First-principles data

Q: What does DFT (r2SCAN) give for PtPdGeSi in Pmc2_1?
A: The cell volume is 124.8 Å³ and the number of formula units Z is 2.

Q: What does DFT (r2SCAN) give for FePd2Ga7 in I4/mmm?
A: The volume of the conventional unit cell is 660.4 Å³ and the number of formula units Z is 4.

Task: estimate the DFT-PBEsol result for GeHfO4 in P6_3mc.
Answer: conventional cell volume 303.1 Å³ and number of atoms in the cell 12

Task: estimate the DFT (r2SCAN) result for Hg2ZnS2Se in P3m1.
Answer: unit cell volume 149.9 Å³ and number of atoms in the cell 6

Task: estimate the DFT-PBEsol result for Gd3NiAl3Ge2 in P-62m.
Answer: conventional cell volume 172.4 Å³ and number of atoms in the cell 9

Q: What does DFT-PBEsol give for CdZn4SSe4 in I-4m2?
A: The volume of the unit cell is 454.7 Å³ and the number of atoms in the cell is 20.

Q: What does r2SCAN+rVV10 give for SeO2 in Pbca?
A: The unit cell volume is 336.7 Å³ and the number of atoms in the cell is 24.

Task: estimate the r2SCAN+rVV10 result for BiGeTe3 in R-3.
Answer: conventional cell volume (hexagonal axes, Z = 6) 1018 Å³

Q: What does DFT (r2SCAN) give for Ta2W6CoAl in Pmma?
A: The volume of the unit cell (20 atoms) is 312.2 Å³.

Task: estimate the r2SCAN+rVV10 result for CuMnGaSe3 in I-42d.
Answer: cell volume V (Z = 8) 1077 Å³

Task: estimate the PW91 result for KNaO in F-43m.
Answer: unit cell volume (12 atoms) 226.7 Å³ and volume per atom 18.89 Å³

Task: estimate the DFT-PBE result for La3AlGa2O9 in P-3m1.
Answer: volume of the conventional unit cell 175.2 Å³, number of formula units Z 1 and volume per atom 11.68 Å³

Q: What does DFT (LDA) give for Sr2AgZn in P4/mmm?
A: The unit-cell volume (Z = 1) is 106.6 Å³ and the volume per atom is 26.64 Å³.

Q: What does r2SCAN+rVV10 give for rubidium tetrafluoroaluminate in P4/mmm?
A: The volume of the unit cell is 82.50 Å³ and the number of atoms in the cell is 6.

Task: estimate the DFT (r2SCAN) result for platinum dialuminide in I4/mmm.
Answer: unit cell volume (Z = 2) 89.92 Å³

Task: estimate the SevenNet-l3i5+D3(BJ) (machine-learned potential) result for C4H16Cl4FeN2 in P21/c.
Answer: unit cell volume 1166 Å³ and number of atoms in the cell 108

Task: estimate the DFT (r2SCAN) result for Zn4SnSiO8 in I-4.
Answer: unit cell volume 345.3 Å³ and number of formula units Z 2

Task: estimate the DFT-PBEsol result for Mg3Pd4Hg2 in P-3m1.
Answer: unit-cell volume 149.2 Å³ and number of atoms in the cell 9

Task: estimate the OFR2 result for MoPt2Cu in P4/mmm.
Answer: cell volume (4 atoms) 56.53 Å³

Q: What does r2SCAN+U give for CrTi2V2O8 in P1?
A: The cell volume V is 270.1 Å³ and the number of atoms in the cell is 26.

Q: What does BEEF-vdW give for antifluorite sodium telluride?
A: The unit-cell volume (12 atoms) is 397.7 Å³ and the volume per atom is 33.14 Å³.

Q: What does PET-MAD-S 1.6 (machine-learned potential) give for B2Al4N3As3 in P3m1?
A: The cell volume (Z = 1) is 167.8 Å³.

Task: estimate the DFT-PBEsol result for Pb4SSe3 in R-3m.
Answer: unit cell volume (hexagonal axes) 664.7 Å³ and number of formula units Z 3

Q: What does PBE+U give for NaMnO2 in Pmmn?
A: The conventional cell volume (Z = 2) is 90.88 Å³.